According to r2SCAN+rVV10, Zr2Se5S (P-1) has a volume of the conventional unit cell of 375.0 Å³ and a number of atoms in the cell of 16. According to SevenNet-l3i5 (machine-learned potential), α-NiS (P63/mmc) has a unit cell volume of 53.22 Å³, a number of atoms in the cell of 4 and a volume per atom of 13.30 Å³. According to PBE0, orthorhombic BaHgP₂Sr (Cmc2₁, orthorhombic) has a unit cell volume of 567.5 Å³ and a number of formula units Z of 4. According to MACE-MPA-0 (machine-learned potential), orthorhombic Hf₂MgO₅ (Cmcm, orthorhombic) has a cell volume V (Z = 4) of 434.2 Å³. At the rev-vdW-DF2 level, hexagonal AuGeSc (P6₃mc, hexagonal) shows a unit cell volume of 112.7 Å³, a number of atoms in the cell of 6 and a volume per atom of 18.79 Å³. According to MACE-MPA-0 (machine-learned potential), TaNb3P4 (Cm) has a volume of the unit cell of 248.3 Å³ and a number of atoms in the cell of 16. At the r2SCAN meta-GGA level, spinel CdY2Se4 (Fd-3m) shows a cell volume V of 1616 Å³, a number of formula units Z of 8 and a volume per atom of 28.85 Å³. According to r2SCAN meta-GGA, orthorhombic CMn₅Si (Cmcm, orthorhombic) has a conventional cell volume (56 atoms) of 625.5 Å³. According to GFN1-xTB (tight binding), tetragonal CSi₅ (I4̄m2, tetragonal) has a unit cell volume of 214.4 Å³, a number of formula units Z of 2 and a volume per atom of 17.86 Å³. According to r2SCAN+rVV10, trigonal GaHIP (P3m1, trigonal) has a unit cell volume of 91.00 Å³ and a number of atoms in the cell of 4. At the WC level, tetragonal Hf₃MgN₄ (I4/mmm, tetragonal) shows a volume of the unit cell of 179.2 Å³ and a number of atoms in the cell of 16. At the HSE06 hybrid DFT level, monoclinic BiNbO₄ (C2/c, monoclinic) shows a unit cell volume (24 atoms) of 313.9 Å³. At the r2SCAN meta-GGA level, cubic CuPd₂Sb (Fm3̄m, cubic) shows a volume of the conventional unit cell of 251.4 Å³, a number of formula units Z of 4 and a volume per atom of 15.71 Å³. At the r2SCAN+U level, rhombohedral F₃Mo (R3̄c, rhombohedral) shows a unit-cell volume (hexagonal axes, 24 atoms) of 340.3 Å³ and a volume per atom of 14.18 Å³. According to PET-OMAD-S (machine-learned potential), tetragonal BiIn₂P (I4̄2d, tetragonal) has a unit-cell volume of 493.5 Å³, a number of atoms in the cell of 16 and a volume per atom of 30.84 Å³. At the r2SCAN meta-GGA level, tetragonal BeCaO₄Si (I4̄, tetragonal) shows a unit cell volume (Z = 2) of 166.5 Å³. According to r2SCAN meta-GGA, tetragonal In₁₃Mg₃Zr₄ (P4/m, tetragonal) has a volume of the unit cell of 444.4 Å³ and a number of formula units Z of 1. At the MACE-MPA-0 (machine-learned potential) level, D019 Ir₃W (P6₃/mmc, hexagonal) shows a unit-cell volume of 117.3 Å³ and a number of atoms in the cell of 8. According to r2SCAN meta-GGA, orthorhombic Ag₂In₃Pb (Fmm2, orthorhombic) has a cell volume V (Z = 4) of 563.0 Å³. At the r2SCAN meta-GGA level, cubic AuGaLi₂ (F4̄3m, cubic) shows a unit cell volume (16 atoms) of 235.3 Å³ and a volume per atom of 14.71 Å³. According to WC, Sr2PdO4 (Cmmm) has a cell volume (Z = 2) of 232.3 Å³. At the GGA-PBEsol level, tetragonal CrNi₄Pd₂Pt (P4/mmm, tetragonal) (remark: not the ground state) shows a unit cell volume of 97.93 Å³ and a number of formula units Z of 1. At the r2SCAN meta-GGA level, tetragonal RuSi₂V₅ (P4̄m2, tetragonal) shows a unit-cell volume (8 atoms) of 101.5 Å³. At the r2SCAN+rVV10 level, monoclinic Ag₃P₁₁ (Cm, monoclinic) shows a unit-cell volume of 565.9 Å³ and a number of formula units Z of 2.